First-principles data

Q: What does r2SCAN give for lanthanum platinum arsenide (LaPtAs) (space group P6_3/mmc)?
A: The field gradient Vzz (La) is -1.30 ×10²¹ V/m², the field gradient's asymmetry (La) is 0.00, the quadrupole coupling size (La) is 6.46 MHz, the highest NQR line (La) is 1.38 MHz, the field gradient Vzz (As) is -12.7 ×10²¹ V/m² and the field gradient's asymmetry (As) is 0.00.